DFT results

- Fe2NiAs in I4/mmm: GGA-PBEsol cell volume V 92.61 Å³, number of atoms in the cell 8
- BaZn2O3 in Immm: WC cell volume V 158.6 Å³, number of formula units Z 2
- CsBrF6 in R-3m: r²SCAN cell volume V (hexagonal axes) 450.8 Å³, number of atoms in the cell 24, volume per atom 18.78 Å³
- In2GaP3 in P3m1: PET-OMat-S (machine-learned potential) cell volume V (Z = 1) 147.5 Å³